- Mg1 Te3 Zn2 in P3m1: MACE-MPA-0 (machine-learned potential) unit cell volume (Z = 1) 188.6 Å³, volume per atom 31.44 Å³
- 21R-silicon carbide: SevenNet-0 (machine-learned potential) unit cell volume (hexagonal axes, 42 atoms) 440.8 Å³
- Hg3 Mg2 S4 Se1 in Imm2: DFT (PBEsol) unit cell volume 498.3 Å³, number of formula units Z 2, volume per atom 24.91 Å³
- Pb2Cd3S3Se2 in R3m: r2SCAN meta-GGA unit cell volume (hexagonal axes, 30 atoms) 915.1 Å³, volume per atom 30.50 Å³
- Pt3 V2 in I4/mmm: r2SCAN meta-GGA unit cell volume 142.6 Å³, number of formula units Z 2
- Cd3 Hg1 S4 Se2 Zn2 in P1: PET-OMat-S (machine-learned potential) unit cell volume 303.9 Å³, number of atoms in the cell 12, volume per atom 25.33 Å³
- Al2 As1 Sb1 in Aem2: r2SCAN meta-GGA unit cell volume 832.5 Å³, number of formula units Z 8
- Se7 Si5 in C2/m: HSE06 hybrid DFT (remark: doubtful: it relaxed to a cell whose proportions differ from the given one's by over 8%) unit cell volume (24 atoms) 567.9 Å³
- Ag2 Ba1 Se4 Sn1 in I222: DFT (PBEsol) unit cell volume (16 atoms) 438.7 Å³, volume per atom 27.42 Å³
- Cs2 Cu3 F12 Hf1 in R-3m: r2SCAN meta-GGA unit cell volume (hexagonal axes, Z = 3) 904.5 Å³, volume per atom 16.75 Å³
- CaPd2Al2 in P4/nmm: DFT (PBEsol) unit cell volume (Z = 2) 185.6 Å³, volume per atom 18.56 Å³
- Al4 As7 In4 N1 in R3m: HSE06 hybrid DFT unit cell volume (hexagonal axes, Z = 3) 1144 Å³
- Fe2 Sc1 Si2 in I4/mmm: r2SCAN meta-GGA unit cell volume 143.8 Å³, number of atoms in the cell 10, volume per atom 14.38 Å³
- calcium nitride hydride in R-3m: r2SCAN meta-GGA unit cell volume (hexagonal axes, Z = 3) 191.5 Å³
- Cl6 Cs2 In1 K1 in R-3: DFT (PBEsol) unit cell volume (hexagonal axes) 967.0 Å³, number of formula units Z 3, volume per atom 32.23 Å³
- Ge3 Pb6 Si5 in R3m: r2SCAN meta-GGA unit cell volume (hexagonal axes) 1218 Å³, number of formula units Z 3